Simulation summary

1. zincblende InP (No. 216), -1.5% uniaxial strain along [111]: PBEsol min. optical phonon freq. at Γ (imag. as negative) 298.0 1/cm, average lattice thermal conductivity at 300 K 60.96 W/m-K, lattice thermal conductivity κ⊥ (normal to c) at 300 K 61.89 W/m-K, κph ∥ c at 300 K 59.11 W/m-K, average κL at 300 K (isotopically pure) 61.59 W/m-K; vs lab value: InP (zincblende, F-43m): thermal conductivity = 0.67 W/(cm K), or 67 W/(m K) (300 K, n-type, 7e15 to 2e17 cm-3, macrocrystalline); unstrained InP (cubic, F-43m): thermal conductivity = 68 W/(m K) (300 K)
2. ZnGeN2 (R-3m): PBEsol min. optical phonon freq. at Γ (imag. as negative) 92.67 1/cm
3. NiRhAl2 (P4/mmm): r2SCAN min. optical phonon freq. at Γ (imag. as negative) 157.4 1/cm, phonon-limited in-plane resistivity ρab at 300 K 8.645 μΩ·cm, 300 K lattice-scattering resistivity along c 11.55 μΩ·cm, electron-phonon coupling parameter 0.273, average distance an electron travels between collisions at 300 K 19.31 nm
4. L12 TiPd3, on the lattice of TiZn3: PBE min. optical phonon freq. at Γ (imag. as negative) 133.3 1/cm
5. GaB2P3 (No. 156): PBEsol min. optical phonon freq. at Γ (imag. as negative) 103.2 1/cm
6. CuBr2, isolated sheet: PBEsol min. optical phonon freq. at Γ (imag. as negative) 15.05 1/cm
7. NbRu2Al (No. 123): SevenNet-0 (machine-learned potential) min. optical phonon freq. at Γ (imag. as negative) 93.87 1/cm
8. Li3Cu (No. 221): PET-OMat-S (machine-learned potential) min. optical phonon freq. at Γ (imag. as negative) 183.8 1/cm
9. MgAgP (No. 216): LDA min. optical phonon freq. at Γ (imag. as negative) 187.0 1/cm
10. Al6N5P (P3m1): PET-MAD-S 1.6 (machine-learned potential) min. optical phonon freq. at Γ (imag. as negative) 94.45 1/cm
11. TiWRhCu (P4mm): PET-OMAD-S (machine-learned potential) min. optical phonon freq. at Γ (imag. as negative) 160.2 1/cm
12. ordered Ge0.5Si0.5C (No. 115): PBEsol min. optical phonon freq. at Γ (imag. as negative) 282.2 1/cm, average high-frequency dielectric constant 7.577, polarization-averaged long-wavelength refractive index 2.753